[DFT (LDA)] ordered Mg0.5Zn1.5LaAl2 (space group P-4m2): conventional cell volume (10 atoms) = 197.4 Å³
[DFT-r2SCAN] SnIn6Sr (space group Cmmm): conventional cell volume = 442.2 Å³, number of atoms in the cell = 16
[DFT-r2SCAN] Ta2Ga4C5 (space group R-3m): unit cell volume (hexagonal axes) = 387.4 Å³, number of atoms in the cell = 33
[DFT (LDA)] VLi4O4 (space group I-4): cell volume V = 214.9 Å³, number of formula units Z = 2